Calculated properties

r2SCAN+rVV10 predicts that amorphous Ti0.61Zr0.39O2 (remark: a learned potential made the glass; this method failed its lab check; its conductivities tend to be low) has a kAF (T = 100 K) of 0.505 W/mK, a kAF (T = 150 K) of 0.741 W/mK, a kAF (T = 200 K) of 0.913 W/mK, a kAF (T = 250 K) of 1.04 W/mK, a kAF (T = 400 K) of 1.23 W/mK and a kAF (T = 500 K) of 1.30 W/mK. r2SCAN+rVV10 gives amorphous Ti0.4Al0.33Hf0.27O1.835 (remark: a learned potential made the glass; this method failed its lab check; its conductivities tend to be low) a kAF (T = 600 K) of 1.25 W/mK. r2SCAN+rVV10 gives an amorphous solid of 10.6% BaO, 42.3% Bi2O3, 47.1% SiO2 by moles (remark: a learned potential made the glass; this method failed its lab check; its conductivities tend to be low) a kAF (T = 100 K) of 0.267 W/mK, a kAF (T = 150 K) of 0.339 W/mK, a kAF (T = 200 K) of 0.388 W/mK, a kAF (T = 250 K) of 0.422 W/mK, a kAF (T = 400 K) of 0.479 W/mK and a kAF (T = 500 K) of 0.498 W/mK. r2SCAN+rVV10 predicts that amorphous SiOxNy (N/(N+O) = 0.2) (remark: a learned potential made the glass; this method failed its lab check; its conductivities tend to be low) has a kAF (T = 600 K) of 1.23 W/mK. r2SCAN+rVV10 predicts that amorphous La0.53Zr0.4Ta0.07O1.77 (remark: a learned potential made the glass; this method failed its lab check; its conductivities tend to be low) has a kAF (T = 100 K) of 0.420 W/mK, a kAF (T = 150 K) of 0.569 W/mK, a kAF (T = 200 K) of 0.671 W/mK, a kAF (T = 250 K) of 0.740 W/mK, a kAF (T = 400 K) of 0.842 W/mK and a kAF (T = 500 K) of 0.872 W/mK. r2SCAN+rVV10 gives amorphous Al0.6Ta0.4O1.9 (remark: a learned potential made the glass; this method failed its lab check; its conductivities tend to be low) a kAF (T = 100 K) of 0.365 W/mK, a kAF (T = 150 K) of 0.527 W/mK, a kAF (T = 200 K) of 0.649 W/mK, a kAF (T = 250 K) of 0.740 W/mK, a kAF (T = 400 K) of 0.899 W/mK and a kAF (T = 500 K) of 0.952 W/mK. r2SCAN+rVV10 predicts that amorphous In0.5Zn0.5O1.25 (remark: a learned potential made the glass; this method failed its lab check; its conductivities tend to be low) has a kAF (T = 600 K) of 0.892 W/mK. r2SCAN+rVV10 gives amorphous Sb32Se63S5 (remark: a learned potential made the glass; this method failed its lab check; its conductivities tend to be low) a kAF (T = 600 K) of 0.169 W/mK. r2SCAN+rVV10 predicts that amorphous Ge19S34Te47 (remark: a learned potential made the glass; this method failed its lab check; its conductivities tend to be low) has a kAF (T = 100 K) of 0.115 W/mK, a kAF (T = 150 K) of 0.122 W/mK, a kAF (T = 200 K) of 0.125 W/mK, a kAF (T = 250 K) of 0.126 W/mK, a kAF (T = 400 K) of 0.128 W/mK and a kAF (T = 500 K) of 0.129 W/mK. r2SCAN+rVV10 predicts that amorphous Al68Ti20Si12 oxide (remark: a learned potential made the glass; this method failed its lab check; its conductivities tend to be low) has a kAF (T = 600 K) of 1.63 W/mK. r2SCAN+rVV10 gives amorphous Hf77Al15Zr8 oxynitride with 22% N (remark: a learned potential made the glass; this method failed its lab check; its conductivities tend to be low) a kAF (T = 100 K) of 0.400 W/mK, a kAF (T = 150 K) of 0.555 W/mK, a kAF (T = 200 K) of 0.675 W/mK, a kAF (T = 250 K) of 0.765 W/mK, a kAF (T = 400 K) of 0.913 W/mK and a kAF (T = 500 K) of 0.960 W/mK. r2SCAN+rVV10 predicts that amorphous La0.73Y0.18Al0.09O1.5 (remark: a learned potential made the glass; this method failed its lab check; its conductivities tend to be low) has a kAF (T = 600 K) of 0.814 W/mK. r2SCAN+rVV10 predicts that amorphous As40Ge25Se35 (remark: a learned potential made the glass; this method failed its lab check; its conductivities tend to be low) has a kAF (T = 600 K) of 0.177 W/mK. r2SCAN+rVV10 gives amorphous Ca0.36Al0.33Si0.31O1.475 (remark: a learned potential made the glass; this method failed its lab check; its conductivities tend to be low) a kAF (T = 100 K) of 0.469 W/mK, a kAF (T = 150 K) of 0.651 W/mK, a kAF (T = 200 K) of 0.771 W/mK, a kAF (T = 250 K) of 0.852 W/mK, a kAF (T = 400 K) of 0.985 W/mK and a kAF (T = 500 K) of 1.03 W/mK. r2SCAN+rVV10 predicts that amorphous Ta0.58Nb0.28Hf0.14O2.43 (remark: a learned potential made the glass; this method failed its lab check; its conductivities tend to be low) has a kAF (T = 100 K) of 0.357 W/mK, a kAF (T = 150 K) of 0.479 W/mK, a kAF (T = 200 K) of 0.566 W/mK, a kAF (T = 250 K) of 0.629 W/mK, a kAF (T = 400 K) of 0.739 W/mK and a kAF (T = 500 K) of 0.775 W/mK. r2SCAN+rVV10 predicts that amorphous In0.42Sn0.4W0.18O1.97 (remark: a learned potential made the glass; this method failed its lab check; its conductivities tend to be low) has a kAF (T = 100 K) of 0.385 W/mK, a kAF (T = 150 K) of 0.503 W/mK, a kAF (T = 200 K) of 0.584 W/mK, a kAF (T = 250 K) of 0.641 W/mK, a kAF (T = 400 K) of 0.733 W/mK and a kAF (T = 500 K) of 0.761 W/mK. r2SCAN+rVV10 predicts that amorphous Si0.86P0.14O2.07 (remark: a learned potential made the glass; the cells have voids; this method failed its lab check; its conductivities tend to be low) has a kAF (T = 600 K) of 1.04 W/mK. r2SCAN+rVV10 gives amorphous Zn0.51Sn0.49O1.49 (remark: a learned potential made the glass; this method failed its lab check; its conductivities tend to be low) a kAF (T = 600 K) of 0.932 W/mK. r2SCAN+rVV10 predicts that amorphous As6Sb8Te86 (remark: a learned potential made the glass; this method failed its lab check; its conductivities tend to be low) has a kAF (T = 600 K) of 0.145 W/mK. r2SCAN+rVV10 predicts that amorphous Al0.8Mg0.14Zr0.06O1.46 (remark: a learned potential made the glass; this method failed its lab check; its conductivities tend to be low) has a kAF (T = 100 K) of 0.545 W/mK, a kAF (T = 150 K) of 0.864 W/mK, a kAF (T = 200 K) of 1.11 W/mK, a kAF (T = 250 K) of 1.29 W/mK, a kAF (T = 400 K) of 1.59 W/mK and a kAF (T = 500 K) of 1.69 W/mK. r2SCAN+rVV10 gives amorphous Hf60Si21Al19 oxide (remark: a learned potential made the glass; this method failed its lab check; its conductivities tend to be low) a kAF (T = 100 K) of 0.347 W/mK, a kAF (T = 150 K) of 0.483 W/mK, a kAF (T = 200 K) of 0.588 W/mK, a kAF (T = 250 K) of 0.667 W/mK, a kAF (T = 400 K) of 0.802 W/mK and a kAF (T = 500 K) of 0.847 W/mK. r2SCAN+rVV10 predicts that amorphous Ti0.42Al0.29Hf0.29O1.855 (remark: a learned potential made the glass; this method failed its lab check; its conductivities tend to be low) has a kAF (T = 600 K) of 1.22 W/mK. r2SCAN+rVV10 gives amorphous Si0.45Al0.23Zn0.21Ba0.11O1.565 (remark: a learned potential made the glass; this method failed its lab check; its conductivities tend to be low) a kAF (T = 100 K) of 0.374 W/mK, a kAF (T = 150 K) of 0.502 W/mK, a kAF (T = 200 K) of 0.590 W/mK, a kAF (T = 250 K) of 0.653 W/mK, a kAF (T = 400 K) of 0.765 W/mK and a kAF (T = 500 K) of 0.804 W/mK. r2SCAN+rVV10 predicts that amorphous La51Nb49 oxide (remark: a learned potential made the glass; this method failed its lab check; its conductivities tend to be low) has a kAF (T = 100 K) of 0.393 W/mK, a kAF (T = 150 K) of 0.518 W/mK, a kAF (T = 200 K) of 0.606 W/mK, a kAF (T = 250 K) of 0.669 W/mK, a kAF (T = 400 K) of 0.771 W/mK and a kAF (T = 500 K) of 0.803 W/mK. r2SCAN+rVV10 predicts that amorphous Si0.37Y0.34Hf0.29O1.83 (remark: a learned potential made the glass; this method failed its lab check; its conductivities tend to be low) has a kAF (T = 600 K) of 0.806 W/mK. r2SCAN+rVV10 predicts that amorphous Ti38Zr28Y21Lu13 oxide (remark: a learned potential made the glass; this method failed its lab check; its conductivities tend to be low) has a kAF (T = 100 K) of 0.457 W/mK, a kAF (T = 150 K) of 0.655 W/mK, a kAF (T = 200 K) of 0.800 W/mK, a kAF (T = 250 K) of 0.902 W/mK, a kAF (T = 400 K) of 1.07 W/mK and a kAF (T = 500 K) of 1.12 W/mK. r2SCAN+rVV10 gives amorphous Ta0.7La0.3O2.2 (remark: a learned potential made the glass; this method failed its lab check; its conductivities tend to be low) a kAF (T = 600 K) of 0.804 W/mK. r2SCAN+rVV10 gives amorphous Sn55Ga29Al16 oxide (remark: a learned potential made the glass; this method failed its lab check; its conductivities tend to be low) a kAF (T = 600 K) of 0.966 W/mK. r2SCAN+rVV10 gives amorphous Al0.35Hf0.24Si0.24Zr0.17OxNy (N/(N+O) = 0.09) (remark: a learned potential made the glass; this method failed its lab check; its conductivities tend to be low) a kAF (T = 100 K) of 0.390 W/mK, a kAF (T = 150 K) of 0.566 W/mK, a kAF (T = 200 K) of 0.698 W/mK, a kAF (T = 250 K) of 0.797 W/mK, a kAF (T = 400 K) of 0.967 W/mK and a kAF (T = 500 K) of 1.02 W/mK. r2SCAN+rVV10 gives amorphous Si79Ca21 oxide (remark: a learned potential made the glass; this method failed its lab check; its conductivities tend to be low) a kAF (T = 100 K) of 0.440 W/mK, a kAF (T = 150 K) of 0.602 W/mK, a kAF (T = 200 K) of 0.713 W/mK, a kAF (T = 250 K) of 0.791 W/mK, a kAF (T = 400 K) of 0.931 W/mK and a kAF (T = 500 K) of 0.982 W/mK. r2SCAN+rVV10 predicts that amorphous Hf0.65Ta0.25Zr0.1O2.125 (remark: a learned potential made the glass; this method failed its lab check; its conductivities tend to be low) has a kAF (T = 600 K) of 0.976 W/mK. r2SCAN+rVV10 predicts that amorphous N0.52Si0.48 (ρ = 2.539 g/cm³) (remark: a learned potential made the glass; this method failed its lab check; its conductivities tend to be low) has a kAF (T = 600 K) of 1.31 W/mK.